DFT-LDA predicts that Zn2SSe (P-4m2) has a cell volume V of 80.86 Å³ and a number of formula units Z of 1.
r2SCAN meta-GGA gives Fe3Au8 (C2/m) a cell volume V (22 atoms) of 359.2 Å³.
r2SCAN+rVV10 gives BaSn3S4 (Pm) a conventional cell volume of 211.2 Å³, a number of atoms in the cell of 8 and a volume per atom of 26.40 Å³.
DFT (PBEsol) predicts that alpha-MgH₂ (P4₂/mnm) has a unit cell volume of 60.03 Å³, a number of formula units Z of 2 and a volume per atom of 10.00 Å³.
HSE06 hybrid DFT predicts that MgZn₇Ge₄ (magnesium zinc germanide) (P-43m) has a unit cell volume (12 atoms) of 222.8 Å³.
r2SCAN+rVV10 predicts that BaAu2Se2 (Pnma) has a unit cell volume (20 atoms) of 576.8 Å³.
PET-MAD-S 1.6 (machine-learned potential) predicts that alpha-Ti (P6₃/mmc) has a cell volume of 34.89 Å³ and a number of atoms in the cell of 2.
DFT (PBE) predicts that AlB2-type ZrB2 (P6/mmm) has a cell volume V of 30.82 Å³, a number of atoms in the cell of 3 and a volume per atom of 10.27 Å³.
r2SCAN+rVV10 gives Zn2NiWRe2O14 (P-31c) a volume of the conventional unit cell (40 atoms) of 498.4 Å³.
r2SCAN meta-GGA predicts that FeNi₂ intermetallic (Cmmm) has a cell volume V (12 atoms) of 131.2 Å³.
r2SCAN meta-GGA gives BaInGa3 (I4mm) a unit cell volume (10 atoms) of 244.7 Å³ and a volume per atom of 24.47 Å³.
DFT (PBEsol) gives Y₅SbP₄ (Immm) a unit cell volume of 465.5 Å³ and a number of formula units Z of 2.
DFT-LDA predicts that PbSnSTe (R3m) has a unit cell volume (hexagonal axes, Z = 3) of 327.8 Å³ and a volume per atom of 27.32 Å³.
DFT (PBEsol) gives Nb₄VGe (niobium vanadium germanide) (Amm2) a unit-cell volume of 195.2 Å³ and a number of formula units Z of 2.
r2SCAN meta-GGA gives InVO₂(SeO₃)₂ (Pm) a cell volume V (24 atoms) of 337.4 Å³ and a volume per atom of 14.06 Å³.
N12 gives Rh2PtGa (P4/mmm) a volume of the unit cell of 56.37 Å³ and a number of formula units Z of 1.
r2SCAN meta-GGA gives Y2S (P63mc) a unit cell volume of 156.9 Å³ and a number of formula units Z of 2.
DFT (PBEsol) gives U₂RhCd₈ intermetallic (P4/mmm) a cell volume (11 atoms) of 240.9 Å³ and a volume per atom of 21.90 Å³.
GAM gives MgHg₃Se₂Te₂ (Cmm2) a cell volume V (16 atoms) of 558.3 Å³.
DFT (PBEsol) gives Ruddlesden-Popper Ba2ZrO4 (I4/mmm) a conventional cell volume (14 atoms) of 234.9 Å³.
DFT (PBE) predicts that nickeline (NiAs) (P63/mmc) has a unit-cell volume of 58.40 Å³ and a number of formula units Z of 2.
r2SCAN meta-GGA gives Cd₃Zn₃(BO₃)₄ (R3) a unit cell volume (hexagonal axes) of 756.4 Å³ and a number of formula units Z of 3.
revTPSS predicts that FeNi₃B₂ (iron nickel boride) (Fmm2) has a conventional cell volume (24 atoms) of 205.2 Å³.
r2SCAN meta-GGA predicts that NbHf₂C₂N (P3m1) has a unit-cell volume (Z = 1) of 71.23 Å³.